First-principles data

Q: What does r²SCAN with the coupling to phonons give for trigonal Nb2HfC3 in P-3m1, No. 164?
A: The electronic specific heat coefficient γ calculated with r2SCAN is 6.07 mJ/(mol K²).